Simulation summary

At the r2SCAN+rVV10 level, CoTaS₄ [Pmn2₁, no. 31] shows a mdh* of 2.1 m_e, an effective density of states for holes at T = 300 K of 7.6e+19 per cm³ and an energy separation between the two highest valence bands of 0.01 eV.

At the r2SCAN+U+rVV10 level, CoAlCl₆ [C2, no. 5] shows a mdh* of 3.8 m_e, an effective density of states for holes at T = 300 K of 1.8e+20 per cm³ and an energy separation between the two highest valence bands of 0.13 eV.